First-principles data

wurtzite-stannite Cu2CdGeS4 [Pmn21] was studied in r2SCAN, where its n-type DOS effective mass equals 0.16 m_0, its conduction band effective density of states Nc at 300 K equals 1.6e+18 cm^-3, its energy separation to the next conduction band equals 0.61 eV, its hole mass equals 1.0 m_0, its DOS effective mass m*_DOS (holes) equals 1.2 m_0 and its valence-band effective DOS at 300 K equals 3.5e+19 cm^-3.

CsAgPbF6 [P312] was studied in r2SCAN, where its E above hull equals 42 meV/atom, its cohesion energy equals 3.46 eV/atom, its D_calc equals 4.60 g/cm³ and its ΔHf (incl. SOC) equals -2.129 eV/atom.

Within r2SCAN+rVV10 with HSE06 band edges, a F atom occupying a Se lattice site in As2Se3 [C2/m] (site 4i at 0.27 0 0.33) is found to have an ε(+1/-1) − Ev of 0.63 eV and an Ec − ε(+1/-1) of 0.43 eV.

Within r2SCAN, Sc3Te [Pnma] is found to have a magnetization M of 0.00 μB/atom.

As2K4O5 [Cm] was studied in r2SCAN, where its E above hull equals 26 meV/atom, its cohesion energy equals 3.84 eV/atom and its D_calc equals 3.02 g/cm³.

Ru2ScSn [P4/mmm] was studied in r2SCAN, where its modulus of the ruthenium nuclear quadrupole coupling e²Qq/h equals 36.4 MHz, its highest Ru NQR frequency equals 10.0 MHz, its electric field gradient (EFG) Vzz at tin nuclei equals 9.86 ×10²¹ V/m² and its Sn-site field-gradient asymmetry parameter equals 0.00.

Within HSE06, a Cl interstitial in a-Zr33.33O66.67 (remark: this method missed its lab check; a learned potential made the glass; only 3 of 6 sites gave a value) is found to have a σ of the vertical level E − EV over sites, q = +1 → 0 of 0.26 eV.

LiClO4·H2O [C2/c] was studied in r2SCAN, where its effective hole mass parallel to b equals 3.8 m_0, its valence-band hole effective mass at an angle of 5° to a equals 17 m_0 and its hole effective mass at 5° from the normal to the ab plane equals 42 m_0.